crystal, space group, method, remark, result
AgAuCF6, "P-1, No. 2", r2SCAN+rVV10, -, volume of the unit cell 949.0 Å³; number of atoms in the cell 72
Cm2O2(CO3), "Cmcm, No. 63", DFT-r2SCAN, -, volume of the unit cell (32 atoms) 427.5 Å³
Ga2NSb, P3m1, DFT-PBE, -, volume of the unit cell (4 atoms) 79.66 Å³
MgVAsO2F8, "Cm, No. 8", PET-OMat-S+D3(BJ) (machine-learned potential), -, volume of the unit cell 377.1 Å³; number of atoms in the cell 26
ScAl3N4, "P3m1, No. 156", SevenNet-l3i5 (machine-learned potential), -, volume of the unit cell 92.99 Å³; number of atoms in the cell 8; volume per atom 11.62 Å³
Ru2HfSi, "P4/mmm, No. 123", DFT-r2SCAN, -, volume of the unit cell (Z = 1) 58.12 Å³
Sc3GeN, "Pm-3m, No. 221", DFT-HSE06, -, volume of the unit cell 81.71 Å³; number of formula units Z 1
Cs2CuO3, C2/c, DFT-r2SCAN, -, volume of the unit cell 582.2 Å³; number of atoms in the cell 24
LiBa4MnW2O12, "P3m1, No. 156", r2SCAN+U, -, volume of the unit cell 551.2 Å³; number of atoms in the cell 40
Rb2LiGdCl6, "Fm-3m, No. 225", r2SCAN+rVV10, -, volume of the unit cell (40 atoms) 1093 Å³
Al4As3Sb, "R3m, No. 160", DFT-r2SCAN, -, volume of the unit cell (hexagonal axes) 586.7 Å³; number of formula units Z 3
Rb4IrS4, "C2/m, No. 12", DFT-HSE06, not the ground state, volume of the unit cell (Z = 2) 588.1 Å³